At the DFT-PBEsol level, AlAu2 [Fm-3m, #225] shows a min. optical phonon freq. at Γ (imag. as negative) of 100.8 1/cm, a directionally averaged linear coefficient of thermal expansion (CTE) at room temperature of 14.60 ×10⁻⁶ K⁻¹, a thermodynamic Grüneisen parameter γth at room temperature of 2.465, a Cp(300 K) of 73.83 J/(mol K) and a S_298.15 of 126.54 J/(mol K). At the r2SCAN+DMFT at 600 K with a fixed double counting level, V12Fe5B2 [Cmmm] (double counting: fixed, bands: r2scan, kelvin: 600) shows a magnetic-ion character at the poorer band edge in DMFT, set to 0 if gapless or if a wide band determines the gap of 0.00 % and an electronic heat capacity coefficient by DMFT of 63 mJ/(mol K²). According to DFT (r2SCAN), V2SnBaO8 [P-3, #147] has an isochoric heat capacity CV at T = 50 K of 52 J/(mol K), an isochoric heat capacity CV at T = 100 K of 110 J/(mol K), an isochoric heat capacity CV at T = 200 K of 182 J/(mol K), an isochoric heat capacity CV at T = 298 K of 222 J/(mol K), an isochoric heat capacity CV at T = 600 K of 271 J/(mol K) and an isochoric heat capacity CV at T = 1000 K of 288 J/(mol K). According to PBEsol+DMFT, RuIr2Ba [R3m, #160] has a Sommerfeld parameter γ of 17.152 mJ/(mol K²). According to DFT (r2SCAN), Al4Ag2LaSi [P4/nmm, #129] has a convex hull distance ΔE_hull of 0.0 meV/atom, a cohesive energy (E_coh) of 3.93 eV per atom, a density of states at the Fermi energy of 0.23 per eV per atom, a γ_bare of 4.40 mJ/(mol K²) and a density of 5.24 g/cm³. According to DFT (r2SCAN), GaNiLa2 [P2_1/m, #11] has a convex hull distance ΔE_hull of 52 meV/atom, a cohesive energy (E_coh) of 4.27 eV per atom, a density of states at the Fermi energy of 0.83 per eV per atom, a γ_bare of 7.80 mJ/(mol K²) and a density of 6.60 g/cm³. At the r2SCAN+rVV10 level, BaAg2Bi2 [P21/m] shows a convex hull distance ΔE_hull of 17 meV/atom, a cohesive energy (E_coh) of 3.20 eV per atom, a density of states at the Fermi energy of 0.38 per eV per atom, a γ_bare of 4.45 mJ/(mol K²), a density of 8.91 g/cm³ and a formation enthalpy with spin-orbit coupling of -0.463 eV per atom. According to DFT (r2SCAN), Nowotny–Juza lithium zinc phosphide (LiZnP) has an isochoric heat capacity CV at T = 50 K of 11.4 J/(mol K), an isochoric heat capacity CV at T = 100 K of 31.5 J/(mol K), an isochoric heat capacity CV at T = 200 K of 55.8 J/(mol K), an isochoric heat capacity CV at T = 298 K of 64.8 J/(mol K), an isochoric heat capacity CV at T = 600 K of 72.0 J/(mol K) and an isochoric heat capacity CV at T = 1000 K of 73.8 J/(mol K).